[r2SCAN+rVV10 with HSE06 band edges] InCd2AgSe4 (space group I-42m, #121), V_In center (remark: further charges may be stable): unpaired electrons (charge +2) = 1, unpaired electrons (charge 0) = 1, unpaired electrons (charge -1) = 0.00, unpaired electrons (charge -2) = 1
[DFT (PBEsol)] V2SnBaO8 (space group P-3m1, #164), in the BaTiV2O8 lattice: theoretical band gap = 3.35 eV
[r2SCAN+D3(BJ)] niobium dioxide (space group Fmm2, #42): lattice constant a = 2.935 Å, lattice constant b = 9.871 Å, lattice constant c = 5.162 Å, density = 5.547 g/cm³, mean distance to the nearest neighbour = 2.011 Å; vs expt.: NbO2 (I41/a): density = 5.9 g/cm³ (single crystal, 293 K)
[r2SCAN meta-GGA] InRu2CoSc4 (space group R-3m, #166): volume = 17.5 Å³ per atom
[r2SCAN meta-GGA] OsScYO6 (space group P-31c, #163): theoretical band gap = 0.00 eV
[r2SCAN meta-GGA] V2CaBa2O8 (space group R-3m, #166): energy above hull = 54 meV/atom, cohesive energy = 6.02 eV/atom, density = 4.62 g/cm³
[r2SCAN+rVV10] BaCs5Br6 (space group C2/m, #12): resistivity times mean free path along worst axis = 103 ×10⁻¹⁶ Ω m²
[r2SCAN meta-GGA] sodium trithiocarbonate (space group C2/c, #15): highest phonon frequency = 937 cm-1, highest longitudinal phonon frequency at gamma = 936 cm-1, mean phonon frequency = 275 cm-1, Debye temperature of the mean phonon frequency = 527 K, widest phonon gap = 371 cm-1, zero point energy = 51.1 meV/atom
[r2SCAN meta-GGA] SnCoMn2 (space group Imm2, #44), Co and Mn on each other's sites, charge: 0: energy to exchange two nearby atoms = 0.35 eV
[DD-RSH-CAM] Nb2Ca4O9 (space group P2_1/c, #14), H_i center: transition level above valence band (+1/0) = 5.11 eV, transition level below conduction band (+1/0) = 1.15 eV, transition level above valence band (0/-1) = 5.33 eV, transition level below conduction band (0/-1) = 0.92 eV
[r2SCAN meta-GGA] SnSi2O6 (space group C2/c, #15): formation energy = -2.59 eV per atom
[r2SCAN meta-GGA] TiAl3-type Pt3V: states at Fermi level with spin-orbit coupling = 0.75 per eV per atom, cohesive energy with spin-orbit coupling = 5.52 eV/atom
[r2SCAN meta-GGA] low quartz (silica), H_i-H_i: binding energy (positive if they attract) (H_i(-1) + H_i(+1) → H_i–H_i(0)) = 3.77 eV
[r2SCAN meta-GGA] UCaNa2S4 (space group I-4m2, #119): energy above hull = 29 meV/atom, cohesive energy = 4.56 eV/atom, density = 4.09 g/cm³, formation energy with spin-orbit coupling = -1.874 eV/atom
[r2SCAN meta-GGA] Pt3Fe3V2 (space group Pmmm, #47): formation energy = -0.42 eV per atom
[HSE06 hybrid DFT] Ga2InAl2As5 (space group Cm, #8): hole mass (harmonic mean over directions) = 0.207 m_e, energy of mixing from Al3Ga2As5 and In3Ga2As5 in the Imm2 structure = 4.267 meV/atom